Compound; Symmetry; Method; Remark; M_tot [μB per formula unit]
nickel orthotitanate; Fd-3m; PBEsol; -; 4.00
HfBe4C3; R-3m; r2SCAN; -; 0.00
Re2 S2 Se1 Te1; P3m1; LAK; another spin order may be lower; 1.44
TaN2H; Pnma; r2SCAN+D4; -; 0.00
ZrTiTe4; P2/m; r2SCAN+D4; -; 0.00
monoclinic Cr3Te4; -; r2SCAN; -; 10.00
Co9 Cu1 Nb1 W1; R3m; PBEsol; another spin order may be lower; 8.22
Mn2Co3Al; Cmmm; r2SCAN; -; 8.07
Mg1 Rh2 V1; Fm-3m; r2SCAN-L; other calculations of this phase find no net moment; 0.92
Fe1 Ni1 Pd2; P2/m; PBEsol; another spin order may be lower; 4.36
In1 V2 Zn5; C222; LDA; another spin order may be lower; 4.31
Be2 Si2 Ti1; P4/mmm; r2SCAN; -; 0.00
L10 NiPd; -; r2SCAN+rVV10; -; 1.20
Br6 Cu2 Hg1; C2/c; r2SCAN+U+rVV10; -; 0.00
Cl1 F1 Ti1; P63/mmc; LDA; "doubtful; another spin order may be lower"; 0.75
O6 Pb1 Ti2; C2/m; r2SCAN+rVV10; -; 0.00
K1 O10 V4; Cmcm; revTPSS; -; 1.00
Al2 As4 Hg1 Sn1; I-42m; HSE06; -; 0.00
C5 Mo2 Ti1 W2; P3m1; HISS; -; 0.48
Am1 Se2 Tl1; R-3m; r2SCAN+rVV10; -; 0.00
Al1 F5 Rb1 Tl1; Pmmm; r2SCAN; -; 0.00
K2Lu2GeSe5; R3m; r2SCAN+rVV10; -; 0.00
rock salt yttrium monotelluride; Fm-3m; r2SCAN; -; 0.00
Ba1 La1 Ni1 O6 Ru1; I-4; r2SCAN; other calculations of this phase find no net moment; 5.0